Simulation summary

calcium selenate (CaSeO₄) (Cmce, No. 64)
functional: DFT (r2SCAN)
formation energy: -1.81 eV atom⁻¹
experiment: CaSeO4 (phase not stated): formation enthalpy = -265.25 kcal/mol (298 K)

PtSe₂(0001) (P3̄m1) on CuAu₃(111) (Pm3̄m)
functional: r2SCAN+rVV10
interfacial work of separation: 0.91 J/m^2
shortest interatomic distance across the interface: 2.61 Å
ΔΦ (PtSe₂ relative to CuAu₃): -0.22 eV